Q: What does r²SCAN with HSE06 band edges give for a N_S center in cubic ZrOS?
A: The zero-phonon line for electron capture in charge state 0 is 2.72 eV, the relaxation energy for electron capture in charge state 0 is 0.95 eV, the mean phonon energy ħω for electron capture at q = 0 is 39 meV, the Huang–Rhys factor S (lower bound, electron capture, q = 0) is 24.3 and the free-to-bound emission peak (radiative electron capture, initial q = 0) is 1.77 eV.

Q: What does r²SCAN+rVV10 with HSE06 band edges give for Se on Hg's site in Hg4BeSe5 [I-4] (remark: further charges may be stable)?
A: The zero-phonon line for electron capture in charge state +1 is 0.43 eV, the relaxation energy for electron capture in charge state +1 is 0.49 eV, the mean phonon energy ħω for electron capture at q = +1 is 19 meV, the Huang–Rhys factor S (lower bound, electron capture, q = +1) is 25.7 and the classical energy barrier to non-radiative electron capture by the defect in charge state +1 is 0.00 eV.

Q: What does r²SCAN with HSE06 band edges give for an As_i center in cubic Al3 As4 Ga1 [P-43m] (remark: further charges may be stable)?
A: The ZPL position for hole capture by a center of charge -1 is 0.99 eV, the reorganization energy for hole capture by the q = -1 defect is 0.18 eV, the mean phonon energy Eph for capture of a hole by the -1 charge state is 32 meV, the S (Huang–Rhys, lower bound) for h⁺ capture at q = -1 is 5.8, the classical barrier for nonradiative hole capture in charge state -1 is 0.90 eV and the luminescence peak if a centre of charge -1 captures a hole radiatively is 0.81 eV.

Q: What does r²SCAN with HSE06 band edges give for Al on N's site in ScAl7N8 [Cm] (site 4b at 0.03 0.26 0.18) (remark: further charges may be stable)?
A: The ZPL position for hole capture by a center of charge +2 is 2.75 eV, the reorganization energy for hole capture by the q = +2 defect is 0.76 eV, the mean phonon energy Eph for capture of a hole by the +2 charge state is 69 meV, the S (Huang–Rhys, lower bound) for h⁺ capture at q = +2 is 10.9, the classical barrier for nonradiative hole capture in charge state +2 is 1.31 eV and the luminescence peak if a centre of charge +2 captures a hole radiatively is 1.99 eV.

Q: What does r²SCAN+rVV10 with HSE06 band edges give for a Vac_N center in monoclinic Fr4 N3 Re1 [C2/c] (Wyck. 4e, frac. coords [0, 0.85, 0.25]) (remark: The perfect crystal gains by a distortion that a defect or a carrier set off in another calculation, so it is probably unstable at 0 K, and these numbers are for the undistorted form)?
A: The ZPL position for hole capture by a center of charge 0 is 1.57 eV, the reorganization energy for hole capture by the q = 0 defect is 0.26 eV, the luminescence peak if a centre of charge 0 captures a hole radiatively is 1.32 eV and the luminescence band width at 300 K for capture of a hole by the defect with charge 0 is 0.27 eV.

Q: What does r²SCAN+rVV10 with HSE06 band edges give for a Vac_Se center in tetragonal Ga2 Se2 Te1 [I41md]?
A: The ZPL position for hole capture by a center of charge -1 is 1.64 eV, the reorganization energy for hole capture by the q = -1 defect is 0.65 eV, the mean phonon energy Eph for capture of a hole by the -1 charge state is 13 meV, the S (Huang–Rhys, lower bound) for h⁺ capture at q = -1 is 49.6, the classical barrier for nonradiative hole capture in charge state -1 is 0.37 eV and the luminescence peak if a centre of charge -1 captures a hole radiatively is 0.99 eV.

Task: estimate the r²SCAN with HSE06 band edges result for a N_O center in trigonal Al3 Ge2 O14 Sb1 Sr3 [P321] (Wyckoff site 6g, x = 0.16, y = 0.7, z = 0.33).
Answer: zero-phonon line for electron capture in charge state 0 2.88 eV, relaxation energy for electron capture in charge state 0 1.36 eV, mean phonon energy ħω for electron capture at q = 0 60 meV, Huang–Rhys factor S (lower bound, electron capture, q = 0) 22.7, classical energy barrier to non-radiative electron capture by the defect in charge state 0 0.43 eV and free-to-bound emission peak (radiative electron capture, initial q = 0) 1.53 eV

Q: What does HSE06 give for an Ag_Ga center in chalcopyrite AgGaS2 (remark: further charges may be stable)?
A: The ZPL position for hole capture by a center of charge -2 is 1.17 eV, the reorganization energy for hole capture by the q = -2 defect is 0.16 eV, the luminescence peak if a centre of charge -2 captures a hole radiatively is 1.02 eV and the luminescence band width at 300 K for capture of a hole by the defect with charge -2 is 0.21 eV.